compound  space group  case  functional  remark  lowest stable charge state [e]
baddeleyite-type HfO2  -  Ca atom occupying a Hf lattice site complexed with a Sr atom occupying a Hf lattice site  HSE06  shallow levels aren't counted  -4
monoclinic Ga2O3  -  F atom occupying an O lattice site complexed with the O self-interstitial  HSE06  F_O–O_i(-1) has rearranged away from the named sites; shallow levels aren't counted  -1
beta-Si3N4  P6_3/m  C atom occupying a N lattice site complexed with Si on the N site  HSE06  shallow levels aren't counted  -2